| compound | space group | system | method | Néel temperature by the force theorem [K] | lab value |
|---|---|---|---|---|---|
| VCo2Zn | Fm-3m | transition: Néel | PBE force theorem, Monte Carlo | 185 | - |
| NaMnSb (sodium manganese antimonide) | P4/nmm | transition: Néel | PBE force theorem, Monte Carlo | 187 | Néel temperature = 380 K (PbFCl type) |
| KPdCrF6 (potassium palladium chromium fluoride) | R-3m | transition: Néel | PBE force theorem, Monte Carlo | 437 | - |
| rocksalt NiO | - | transition: Néel | PBE force theorem, Monte Carlo | 633 | Néel temperature = 520 K (bulk) |